DFT results

Measurements on La2S3 (phase not stated) find a thermal conductivity of 2.3 W/(m K) (293 K). We ran Boltzmann equation in PET-MAD, on a structure that the potential relaxed and DFT didn't on La2S3 in Immm (temperature: 300) and found that its relative weight of the Wigner coherence term in κ_lat at 300 K (BTE with an ML interatomic potential) is 1.71 %, its four-phonon scattering fraction for heat-carrying phonons at 300 K (BTE, MLIP) is 7.3 %, its thermal-conductivity-weighted median phonon mean free path at 300 K from the BTE with a machine-learning interatomic potential is 49.1 nm, its BTE-calculated a-axis lattice thermal conductivity κ_L at T = 300 K using a machine learning potential (MLP) is 7.13 W/m·K, its MLIP-based phonon thermal conductivity in the b direction at 300 K from Boltzmann transport theory is 3.34 W/m·K and its lattice thermal conductivity κ_L in the c direction at 300 K from the phonon BTE with a machine learning interatomic potential is 5.90 W/m·K.